Simulation summary

tetragonal NaMgAs in P4/nmm by r²SCAN -> energy separation ΔE to the next valence band 0.00 eV
hexagonal YMgZn in P63/mmc by r²SCAN -> Y 4d orbital occupancy per atom 2.9, occupied Y 4d band center relative to the Fermi level -1.47 eV, Zn 3d orbital occupancy per atom 9.9, occupied Zn 3d band center relative to the Fermi level -7.19 eV